## orthorhombic SrH<sub>2</sub>
GGA-PBEsol results
unit-cell volume (Z = 4): 171.5 Å³

## cubic V<sub>6</sub>GeSi (Pm-3)
r²SCAN results
unit-cell volume: 104.2 Å³
number of formula units Z: 1

## GeGaAsS (P3m1)
PET-OMAD-S+D3(BJ) (machine-learned potential) results
unit-cell volume (Z = 1): 84.51 Å³
volume per atom: 21.13 Å³

## rhombohedral Sc<sub>2</sub>CI<sub>2</sub> (R-3m)
r2SCAN+rVV10 results
unit-cell volume (hexagonal axes, 15 atoms): 347.1 Å³
volume per atom: 23.14 Å³